HSE06 run on Zn2MnS3 in Cc finished: calculated energy band gap = 3.46 eV
r2SCAN run on tetragonal Al₂BP₂As in I-4m2, #119, ε_[100] = -1%, uniaxial finished: calculated energy band gap = 0.94 eV
evGW0@r2SCAN run on monoclinic Sn₄S₃O₃ in Cm, #8 finished: calculated energy band gap = 1.76 eV
DD-r2SCANH+SOC run on monoclinic ordered In₀.₂₅Ga₀.₅Al₀.₂₅P in Pm, #6 finished: calculated energy band gap = 2.15 eV
HSE06 run on rhombohedral SrBa₂TeO₆ in R-3, #148 finished: calculated energy band gap = 5.28 eV
r2SCAN+rVV10 run on tetragonal Cu₂Tl₃Br₄Cl₂ in I4/mmm, #139 finished: calculated energy band gap = 0.00 eV
HSE06 run on (110)-oriented tetragonal CrMo₂W surface in P4mm, #99, film 4.3 angstroms in thickness finished: calculated energy band gap = 0.00 eV
r2SCAN run on tetragonal PdIrLa₂P₂O₂ in P-4m2, #115 finished: calculated energy band gap = 0.00 eV